First-principles data

crystal & space group & functional & maximum sphere-projected spin moment m_s without 4f moments [Bohr magnetons] \\
\hline
Nd2CoGe2 & C2/m, no. 12 & DFT (r2SCAN) & 1.54 \\